Calculated properties

PET-OMAD run on MgIn (P4/mmm) finished: thermal pressure coefficient at room temperature from a machine-learning potential = 3.54 MPa/K
r²SCAN run on rock-salt yttrium monosulphide (Fm-3m) finished: DOS within ~0.2 eV of EF = 0.439 states/eV per atom, average Fermi velocity = 9.025 10⁵ m/s
r2SCAN+rVV10 run on plumbous iodide (Pnma) finished: density ρ = 6.68 g/cm^3, atomization energy per atom = 2.70 eV per atom; vs lab value: PbI2 (P-3m1): cohesive energy = 1.97 eV per atom; PbI2 (hexagonal, P-3m1): density = 6.18 g/cm³
r²SCAN run on La2PdSn4 (Amm2) finished: density ρ = 7.42 g/cm^3, formation energy ΔEcp relative to the most competing phases = 8 meV per atom, atomization energy per atom = 4.37 eV per atom, electronic DOS g(EF) = 0.38 per eV per atom